Computed values

We ran r²SCAN+rVV10 on HoTe2Tl (R-3m) and found that its cell volume V (hexagonal axes, Z = 3) is 404.0 Å³.

When Mo2W5 (C2/m) is calculated with PBE, the cell volume V (Z = 2) is 224.9 Å³.

When HgAl2O4 (Fd-3m) is calculated with r²SCAN, the cell volume V (Z = 8) is 604.2 Å³ and the volume per atom is 10.79 Å³.

When HgMg2S4Zn (I-42m) is calculated with HSE06, the cell volume V is 362.7 Å³ and the number of formula units Z is 2.

When Ba2H6Pt (Cmce) is calculated with PBEsol, the cell volume V (Z = 4) is 497.0 Å³ and the volume per atom is 13.81 Å³.

We ran r²SCAN on Al2MoO6 (C2) and found that its cell volume V is 279.7 Å³ and its number of atoms in the cell is 18.

We ran r²SCAN+U on F5MnZn (P21/c) and found that its cell volume V (28 atoms) is 345.0 Å³.

We ran r²SCAN on CoFeGe2 (Pm-3m) and found that its cell volume V is 194.4 Å³ and its number of atoms in the cell is 16.

When Ba (Im-3m) is calculated with SevenNet-0 (machine-learned potential), the cell volume V is 119.1 Å³, the number of atoms in the cell is 2 and the volume per atom is 59.53 Å³.

We ran MACE-MPA-0+D3(BJ) (machine-learned potential) on perovskite CaO3Ti (Pnma) and found that its cell volume V (Z = 4) is 224.3 Å³.

We ran LDA on TaS (P63/mmc) and found that its cell volume V (4 atoms) is 59.19 Å³ and its volume per atom is 14.80 Å³.

When CoPdSr (P-3m1) is calculated with r²SCAN, the cell volume V is 151.3 Å³ and the number of formula units Z is 2.

When Ga2O4Pb (Cc) is calculated with PET-OMat-S (machine-learned potential), the cell volume V (28 atoms) is 443.6 Å³.

We ran r²SCAN on Ge4La5Y (P312) and found that its cell volume V is 1476 Å³ and its number of atoms in the cell is 50.

We ran PBEsol on Ga3NP2 (P3m1) and found that its cell volume V is 102.6 Å³ and its number of formula units Z is 1.

When GeSe3 (Cc) is calculated with r²SCAN+rVV10, the cell volume V is 489.0 Å³, the number of formula units Z is 4 and the volume per atom is 30.56 Å³.